Formula  Space group  Method  Result
ordered PbZr<sub>0.5</sub>Ti<sub>0.5</sub>O<sub>3</sub>  P4mm, no. 99  r²SCAN  dimensionless Fröhlich coupling strength for electrons 3.29; electron polaron binding energy E<sub>p</sub> 186 meV; electron polaron effective mass 3.2 mₑ; α<sub>h</sub> 2.12; hole polaron binding energy 118 meV; hole polaron effective mass 0.92 mₑ
Ruddlesden–Popper Sr3Ti2O7  I4/mmm  r²SCAN  dimensionless Fröhlich coupling strength for electrons 2.48; electron polaron binding energy E<sub>p</sub> 200 meV; electron polaron effective mass 1.6 mₑ; α<sub>h</sub> 3.66; hole polaron binding energy 306 meV
silver tungsten selenide Ag<sub>2</sub>WSe<sub>4</sub>  I-42m, no. 121  r2SCAN+rVV10 and r2SCAN  dimensionless Fröhlich coupling strength for electrons 0.260; electron polaron binding energy E<sub>p</sub> 6.9 meV; electron polaron effective mass 1.4 mₑ; average ħω_LO 27 meV
cubic cadmium peroxide  Pa-3, no. 205  r²SCAN  dimensionless Fröhlich coupling strength for electrons 4.79; electron polaron binding energy E<sub>p</sub> 223 meV; α<sub>h</sub> 3.05; hole polaron binding energy 138 meV; average ħω_LO 43 meV